Simulation summary

Calculations on valence-band holes in Na2Si2O5 (P2_1/c) with HSE06 + SOC (remark: The holes are so heavy that they may hop rather than move in bands, which the calculation assumes) yield a Seebeck coefficient α for a doping density of 1e+18/cm³ at 600 K of 838 uV/K, a Seebeck coefficient α for a doping density of 1e+19/cm³ at 600 K of 640 uV/K, a Seebeck coefficient α for a doping density of 1e+20/cm³ at 600 K of 441 uV/K and a Seebeck coefficient α for a doping density of 1e+21/cm³ at 600 K of 242 uV/K. With HSE06 + SOC, we obtain for valence-band holes in ferroelectric LiTaO3 a Seebeck coefficient α for a doping density of 1e+18/cm³ at 600 K of 833 uV/K, a Seebeck coefficient α for a doping density of 1e+19/cm³ at 600 K of 635 uV/K, a Seebeck coefficient α for a doping density of 1e+20/cm³ at 600 K of 438 uV/K and a Seebeck coefficient α for a doping density of 1e+21/cm³ at 600 K of 247 uV/K. With r2SCAN + SOC, we obtain for CB electrons in BaY2O4 (Cmcm) a Seebeck coefficient α for a doping density of 1e+18/cm³ at 600 K of -532 uV/K, a Seebeck coefficient α for a doping density of 1e+19/cm³ at 600 K of -335 uV/K, a Seebeck coefficient α for a doping density of 1e+20/cm³ at 600 K of -153 uV/K and a Seebeck coefficient α for a doping density of 1e+21/cm³ at 600 K of -42 uV/K. With r2SCAN + SOC, we obtain for CB electrons in C3H5LiO2 (P2_1/c) a Seebeck coefficient α for a doping density of 1e+18/cm³ at 600 K of -718 uV/K, a Seebeck coefficient α for a doping density of 1e+19/cm³ at 600 K of -520 uV/K, a Seebeck coefficient α for a doping density of 1e+20/cm³ at 600 K of -322 uV/K and a Seebeck coefficient α for a doping density of 1e+21/cm³ at 600 K of -133 uV/K. Calculations on CB electrons in CaHI (P4/nmm) with HSE06 + SOC yield a Seebeck coefficient α for a doping density of 1e+18/cm³ at 600 K of -550 uV/K, a Seebeck coefficient α for a doping density of 1e+19/cm³ at 600 K of -353 uV/K, a Seebeck coefficient α for a doping density of 1e+20/cm³ at 600 K of -169 uV/K and a Seebeck coefficient α for a doping density of 1e+21/cm³ at 600 K of -61 uV/K. With r2SCAN + SOC, we obtain for CB electrons in Sc2Rh5GaB2 (P4/mbm) (remark: The undoped crystal's own electrons and holes change the coefficient by 10 μV/K or more up to 10²¹ per cm³ at 300 K, up to 10²¹ at 600 K and up to 10²¹ at 900 K, and the second set's often at heavier doping and lower temperature too. Those values, of which some even have their sign reversed, hang on the overlap, and on giving electrons and holes the same relaxation time. r2SCAN can close a real gap. HSE06 gives these bands no gap) a Seebeck coefficient α for a doping density of 1e+18/cm³ at 600 K of 36 uV/K, a Seebeck coefficient α for a doping density of 1e+19/cm³ at 600 K of 36 uV/K, a Seebeck coefficient α for a doping density of 1e+20/cm³ at 600 K of 36 uV/K and a Seebeck coefficient α for a doping density of 1e+21/cm³ at 600 K of 37 uV/K. Calculations on valence-band holes in PbTi3O7 (P2_1/m) with r2SCAN + SOC yield a Seebeck coefficient α for a doping density of 1e+18/cm³ at 600 K of 705 uV/K, a Seebeck coefficient α for a doping density of 1e+19/cm³ at 600 K of 507 uV/K, a Seebeck coefficient α for a doping density of 1e+20/cm³ at 600 K of 309 uV/K and a Seebeck coefficient α for a doping density of 1e+21/cm³ at 600 K of 115 uV/K. With r2SCAN + SOC, we obtain for valence-band holes in K2PdCl4 (P4/mmm) a Seebeck coefficient α for a doping density of 1e+18/cm³ at 600 K of 778 uV/K, a Seebeck coefficient α for a doping density of 1e+19/cm³ at 600 K of 579 uV/K, a Seebeck coefficient α for a doping density of 1e+20/cm³ at 600 K of 381 uV/K and a Seebeck coefficient α for a doping density of 1e+21/cm³ at 600 K of 183 uV/K. Calculations on valence-band holes in Ca2ZnN2 (I4/mmm) with r2SCAN + SOC (remark: The undoped crystal's own electrons and holes change the coefficient by 10 μV/K or more up to 10¹⁹ per cm³ at 900 K, and the second set's often at heavier doping and lower temperature too. Those values hang on the gap, and on giving electrons and holes the same relaxation time. r2SCAN usually makes a gap too narrow. HSE06 gives these bands a gap of 1.63 eV) yield a Seebeck coefficient α for a doping density of 1e+18/cm³ at 600 K of 686 uV/K, a Seebeck coefficient α for a doping density of 1e+19/cm³ at 600 K of 490 uV/K, a Seebeck coefficient α for a doping density of 1e+20/cm³ at 600 K of 294 uV/K and a Seebeck coefficient α for a doping density of 1e+21/cm³ at 600 K of 116 uV/K. Calculations on valence-band holes in CsLuCdTe3 (Cmcm) with HSE06 + SOC yield a Seebeck coefficient α for a doping density of 1e+18/cm³ at 600 K of 512 uV/K, a Seebeck coefficient α for a doping density of 1e+19/cm³ at 600 K of 317 uV/K, a Seebeck coefficient α for a doping density of 1e+20/cm³ at 600 K of 145 uV/K and a Seebeck coefficient α for a doping density of 1e+21/cm³ at 600 K of 39 uV/K. With HSE06 + SOC, we obtain for CB electrons in CdAl4P4Se (R3m) a Seebeck coefficient α for a doping density of 1e+18/cm³ at 600 K of -563 uV/K, a Seebeck coefficient α for a doping density of 1e+19/cm³ at 600 K of -366 uV/K, a Seebeck coefficient α for a doping density of 1e+20/cm³ at 600 K of -179 uV/K and a Seebeck coefficient α for a doping density of 1e+21/cm³ at 600 K of -45 uV/K. With HSE06, we obtain for valence-band holes in Nd2O2S (P-3m1) a Seebeck coefficient α for a doping density of 1e+18/cm³ at 600 K of 695 uV/K, a Seebeck coefficient α for a doping density of 1e+19/cm³ at 600 K of 496 uV/K, a Seebeck coefficient α for a doping density of 1e+20/cm³ at 600 K of 300 uV/K and a Seebeck coefficient α for a doping density of 1e+21/cm³ at 600 K of 115 uV/K. Calculations on valence-band holes in BaY2Si3O10 (P2_1/m) with r2SCAN + SOC (remark: The holes are so heavy that they may hop rather than move in bands, which the calculation assumes) yield a Seebeck coefficient α for a doping density of 1e+18/cm³ at 600 K of 787 uV/K, a Seebeck coefficient α for a doping density of 1e+19/cm³ at 600 K of 589 uV/K, a Seebeck coefficient α for a doping density of 1e+20/cm³ at 600 K of 390 uV/K and a Seebeck coefficient α for a doping density of 1e+21/cm³ at 600 K of 193 uV/K. Calculations on holes in TlPt2Se3 (P-3m1) with HSE06 + SOC yield a Seebeck coefficient α for a doping density of 1e+18/cm³ at 600 K of 577 uV/K, a Seebeck coefficient α for a doping density of 1e+19/cm³ at 600 K of 383 uV/K, a Seebeck coefficient α for a doping density of 1e+20/cm³ at 600 K of 212 uV/K and a Seebeck coefficient α for a doping density of 1e+21/cm³ at 600 K of 75 uV/K. With HSE06 + SOC, we obtain for CB electrons in YInTeO6 (P-31c) a Seebeck coefficient α for a doping density of 1e+18/cm³ at 600 K of -468 uV/K, a Seebeck coefficient α for a doping density of 1e+19/cm³ at 600 K of -274 uV/K and a Seebeck coefficient α for a doping density of 1e+20/cm³ at 600 K of -107 uV/K. Calculations on CB electrons in Y6NiBr10 (P-1) with HSE06 + SOC yield a Seebeck coefficient α for a doping density of 1e+18/cm³ at 600 K of -645 uV/K, a Seebeck coefficient α for a doping density of 1e+19/cm³ at 600 K of -449 uV/K, a Seebeck coefficient α for a doping density of 1e+20/cm³ at 600 K of -258 uV/K and a Seebeck coefficient α for a doping density of 1e+21/cm³ at 600 K of -87 uV/K. With HSE06, we obtain for valence-band holes in Ba2NdNbO6 (Fm-3m) a Seebeck coefficient α for a doping density of 1e+18/cm³ at 600 K of 832 uV/K, a Seebeck coefficient α for a doping density of 1e+19/cm³ at 600 K of 634 uV/K, a Seebeck coefficient α for a doping density of 1e+20/cm³ at 600 K of 435 uV/K and a Seebeck coefficient α for a doping density of 1e+21/cm³ at 600 K of 240 uV/K. With HSE06 + SOC, we obtain for CB electrons in CuAsS2 (Pnma) a Seebeck coefficient α for a doping density of 1e+18/cm³ at 600 K of -655 uV/K, a Seebeck coefficient α for a doping density of 1e+19/cm³ at 600 K of -456 uV/K, a Seebeck coefficient α for a doping density of 1e+20/cm³ at 600 K of -258 uV/K and a Seebeck coefficient α for a doping density of 1e+21/cm³ at 600 K of -60 uV/K. With HSE06 + SOC, we obtain for valence-band holes in Zn2SeS (P-4m2) a Seebeck coefficient α for a doping density of 1e+18/cm³ at 600 K of 615 uV/K, a Seebeck coefficient α for a doping density of 1e+19/cm³ at 600 K of 418 uV/K, a Seebeck coefficient α for a doping density of 1e+20/cm³ at 600 K of 236 uV/K and a Seebeck coefficient α for a doping density of 1e+21/cm³ at 600 K of 102 uV/K. Calculations on CB electrons in Al2Si2O7 (C2/c) with HSE06 + SOC yield a Seebeck coefficient α for a doping density of 1e+18/cm³ at 600 K of -476 uV/K, a Seebeck coefficient α for a doping density of 1e+19/cm³ at 600 K of -281 uV/K and a Seebeck coefficient α for a doping density of 1e+20/cm³ at 600 K of -111 uV/K. With HSE06 + SOC, we obtain for valence-band holes in Al3BC (P6_3/mmc) a Seebeck coefficient α for a doping density of 1e+18/cm³ at 600 K of 622 uV/K, a Seebeck coefficient α for a doping density of 1e+19/cm³ at 600 K of 424 uV/K, a Seebeck coefficient α for a doping density of 1e+20/cm³ at 600 K of 233 uV/K and a Seebeck coefficient α for a doping density of 1e+21/cm³ at 600 K of 72 uV/K. Calculations on valence-band holes in MgAl2S4 (R-3m) with r2SCAN + SOC yield a Seebeck coefficient α for a doping density of 1e+18/cm³ at 600 K of 723 uV/K, a Seebeck coefficient α for a doping density of 1e+19/cm³ at 600 K of 525 uV/K, a Seebeck coefficient α for a doping density of 1e+20/cm³ at 600 K of 328 uV/K and a Seebeck coefficient α for a doping density of 1e+21/cm³ at 600 K of 133 uV/K. Calculations on CB electrons in GaAl3N4 (Cm) with r2SCAN + SOC yield a Seebeck coefficient α for a doping density of 1e+18/cm³ at 600 K of -422 uV/K, a Seebeck coefficient α for a doping density of 1e+19/cm³ at 600 K of -230 uV/K and a Seebeck coefficient α for a doping density of 1e+20/cm³ at 600 K of -80 uV/K. With r2SCAN + SOC, we obtain for CB electrons in VSbO2F6 (P-1) (remark: The electrons are so heavy that they may hop rather than move in bands, which the calculation assumes) a Seebeck coefficient α for a doping density of 1e+18/cm³ at 600 K of -782 uV/K, a Seebeck coefficient α for a doping density of 1e+19/cm³ at 600 K of -584 uV/K, a Seebeck coefficient α for a doping density of 1e+20/cm³ at 600 K of -385 uV/K and a Seebeck coefficient α for a doping density of 1e+21/cm³ at 600 K of -179 uV/K. With r2SCAN + SOC, we obtain for valence-band holes in AgZn2GaTe4 (I-42m) a Seebeck coefficient α for a doping density of 1e+18/cm³ at 600 K of 552 uV/K, a Seebeck coefficient α for a doping density of 1e+19/cm³ at 600 K of 356 uV/K, a Seebeck coefficient α for a doping density of 1e+20/cm³ at 600 K of 176 uV/K and a Seebeck coefficient α for a doping density of 1e+21/cm³ at 600 K of 63 uV/K. Calculations on valence-band holes in Na3B3O4(OH)4 (Cc) with HSE06 + SOC (remark: The holes are so heavy that they may hop rather than move in bands, which the calculation assumes) yield a Seebeck coefficient α for a doping density of 1e+18/cm³ at 600 K of 826 uV/K, a Seebeck coefficient α for a doping density of 1e+19/cm³ at 600 K of 628 uV/K, a Seebeck coefficient α for a doping density of 1e+20/cm³ at 600 K of 429 uV/K and a Seebeck coefficient α for a doping density of 1e+21/cm³ at 600 K of 228 uV/K.